Calculated properties

Fm-3m GeTe(111) on P21/c Ba2Bi2O5(10-1); r2SCAN+rVV10; ideal work of separation 0.759 J m⁻²; shortest interfacial contact distance 1.92 Å; interface dipole 2.32 eV
rhombohedral Mo3Te4(10-11)/monoclinic Ta2O5(111); r2SCAN+rVV10 (remark: this method failed a lab check: work of separation); ideal work of separation 0.61 J m⁻²
trigonal HfTe2(0001)/triclinic Fe3Al2Si3(001); r2SCAN+rVV10 (remark: this method failed a lab check: work of separation); ideal work of separation 0.86 J m⁻²
cubic HfN(100)/hexagonal NiSb(10-10); r2SCAN+rVV10; ideal work of separation 1.62 J m⁻²; shortest interfacial contact distance 2.86 Å; contact potential -2.56 eV
hexagonal V2AlC(0001)/cubic LaMg2(111); r2SCAN+rVV10; ideal work of separation 2.70 J m⁻²; shortest interfacial contact distance 2.37 Å; contact potential 1.68 eV
rhombohedral AlF3(0001)/triclinic In4Sn3O12(001); r2SCAN+rVV10; ideal work of separation 1.43 J m⁻²; shortest interfacial contact distance 1.74 Å; interface dipole 3.48 eV
R-3m KLaS2(10-14) on F-43m AlAs(110); r2SCAN+rVV10; ideal work of separation 0.57 J m⁻²; shortest interfacial contact distance 2.30 Å; interface dipole -1.48 eV
cubic HfN(100)/orthorhombic TiB(210); r2SCAN+rVV10; ideal work of separation 3.92 J m⁻²; shortest interfacial contact distance 2.30 Å; contact potential -1.92 eV
cubic MgO(100)/orthorhombic CuSbS2(001); r2SCAN+rVV10; ideal work of separation 0.456 J m⁻²; shortest interfacial contact distance 2.93 Å; interface dipole -0.357 eV
hexagonal WSe2(0001)/cubic GaN(111)A; r2SCAN+rVV10; ideal work of separation 0.58 J m⁻²; shortest interfacial contact distance 2.81 Å; interface dipole 0.12 eV
cubic NbIr3(111)/hexagonal Sr(0001); r2SCAN+rVV10; ideal work of separation 2.52 J m⁻²; shortest interfacial contact distance 2.82 Å; contact potential 2.44 eV
orthorhombic Sr2GeSe4(100)/cubic HoNiSb(110); r2SCAN+rVV10; ideal work of separation 1.40 J m⁻²; shortest interfacial contact distance 2.42 Å; interface dipole -0.48 eV
cubic Co2FeAl(100)/orthorhombic AlInN2(100) [wurtzite (11-20)]; r2SCAN+rVV10 (remark: this method failed a lab check: work of separation); ideal work of separation 2.37 J m⁻²
cubic YRh2(111)/rhombohedral PtCoO2(0001); r2SCAN+rVV10; ideal work of separation 5.41 J m⁻²; shortest interfacial contact distance 2.48 Å; contact potential -1.77 eV
hexagonal MoC(11-20)/rhombohedral B(10-11); r2SCAN+rVV10 (remark: this method failed a lab check: work of separation); ideal work of separation 4.31 J m⁻²
Immm CsS(101) on Imma BaPbO3(121); r2SCAN+rVV10; ideal work of separation 0.463 J m⁻²; shortest interfacial contact distance 2.79 Å
tetragonal Ba3SiO5(110)/rhombohedral B6O(01-12); r2SCAN+rVV10; ideal work of separation 2.41 J m⁻²; shortest interfacial contact distance 1.45 Å; interface dipole -3.38 eV
orthorhombic Zn2SnO4(010) [spinel (110)]/cubic ScNiSb(110); r2SCAN+rVV10; ideal work of separation 2.73 J m⁻²; shortest interfacial contact distance 1.99 Å; interface dipole 0.0721 eV
Cu(111) on B-terminated W2B(001); r2SCAN+rVV10; ideal work of separation 3.51 J m⁻²; work of adhesion (lesser of the work of separation and twice the metal surface energy) 3.51 J m⁻²; Young contact angle θY 27 degrees; equilibrium interface separation deq 1.57 Å
cubic HfO2(110)/orthorhombic Si2N2O(110); r2SCAN+rVV10; ideal work of separation 2.81 J m⁻²; shortest interfacial contact distance 1.63 Å; interface dipole -1.05 eV
tetragonal NbAs(101)/cubic Li3Sb(110), coincidence cell 3; r2SCAN+rVV10 (remark: this method failed a lab check: work of separation); ideal work of separation 1.28 J m⁻²
hexagonal YbSi2(10-11)/cubic SrTl(110); r2SCAN+rVV10; ideal work of separation 1.35 J m⁻²; shortest interfacial contact distance 2.95 Å; contact potential 0.940 eV
Pnma Co2Si(101) on I4mm Pb2ZrTiO6(100) [perovskite (110)]; r2SCAN+rVV10 (remark: this method failed a lab check: work of separation); ideal work of separation 1.87 J m⁻²
Fm-3m YSb(100) on P-3m1 Hf2N2S(0001); r2SCAN+rVV10 (remark: this method failed a lab check: work of separation); ideal work of separation 0.89 J m⁻²